Computed values

Q: What does MACE-MPA-0 (machine-learned potential) give for Cd3ZnTe4 (R3m)?
A: The conventional cell volume (hexagonal axes) is 840.0 Å³ and the number of formula units Z is 3.

Task: estimate the MACE-MPA-0 (machine-learned potential) result for rhombohedral Mg2CdZn2O5 (#160).
Answer: conventional cell volume (hexagonal axes) 395.0 Å³, number of formula units Z 3 and volume per atom 13.17 Å³

Q: What does MACE-MPA-0 (machine-learned potential) give for orthorhombic Zr2Cd3Ga (#69)?
A: The conventional cell volume is 976.5 Å³, the number of formula units Z is 8 and the volume per atom is 20.34 Å³.

Q: What does vdW-DF-cx give for A15 trivanadium silicide?
A: The conventional cell volume (8 atoms) is 101.1 Å³ and the volume per atom is 12.64 Å³.

Task: estimate the PET-MAD-S 1.6+D3(BJ) (machine-learned potential) result for rhombohedral FrKCl2 (#166).
Answer: conventional cell volume (hexagonal axes) 447.5 Å³ and number of atoms in the cell 12

Q: What does DFT (PBEsol) give for monoclinic PAs3Te6 (#11)?
A: The conventional cell volume (Z = 2) is 558.2 Å³.

Q: What does DFT (PBE) give for RhO(OH) (Pmn21)?
A: The conventional cell volume is 134.9 Å³ and the number of atoms in the cell is 16.

Q: What does DFT (r2SCAN) give for Ti5ReMo2 (Pmm2)?
A: The conventional cell volume is 129.2 Å³, the number of atoms in the cell is 8 and the volume per atom is 16.14 Å³.